Computed values

crystal	symmetry	method	result
V4Mn5Fe	P4/mmm	r²SCAN	principal component of the electric field gradient at the iron site -0.16 ×10²¹ V/m²; iron electric field gradient (EFG) asymmetry parameter 0.00
CaNiAl3	I4mm	r²SCAN	principal component of the electric field gradient at the calcium site 1.73 ×10²¹ V/m²; calcium electric field gradient (EFG) asymmetry parameter 0.00; Ca quadrupolar coupling constant CQ (absolute value) 1.71 MHz; highest zero-field quadrupole resonance frequency of the Ca nuclei 0.367 MHz; principal component of the electric field gradient at the nickel site 0.87 ×10²¹ V/m²; nickel electric field gradient (EFG) asymmetry parameter 0.00